First-principles data

With r2SCAN, we obtain for LaMgRh4 (F-43m) an electron-phonon coupling constant λ of 0.702 and an electrons' mean free path at 300 K of 2.627 nm. With PBEsol, we obtain for C4Ta3Zr (Pm-3m) an electron-phonon coupling constant λ of 0.684 and an electrons' mean free path at 300 K of 5.291 nm. Calculations on MoRu (Pmmn) with PBEsol yield an electron-phonon coupling constant λ of 0.976 and an electrons' mean free path at 300 K of 3.196 nm. Calculations on PtPd (Pmmn) with PBEsol yield an electron-phonon coupling constant λ of 0.363 and an electrons' mean free path at 300 K of 6.346 nm. With PBEsol, we obtain for AgNb6Ta (Pm-3) (remark: doubtful) an electron-phonon coupling constant λ of 1.549 and an electrons' mean free path at 300 K of 0.870 nm. With PBEsol, we obtain for AgAu (Pmmn) an electron-phonon coupling constant λ of 0.194 and an electrons' mean free path at 300 K of 30.90 nm. Calculations on Pt2CuAl (Pmmm) with r2SCAN yield an electron-phonon coupling constant λ of 0.158 and an electrons' mean free path at 300 K of 29.32 nm. Calculations on VW (Fd-3m) with PBEsol yield an electron-phonon coupling constant λ of 0.405 and an electrons' mean free path at 300 K of 8.987 nm.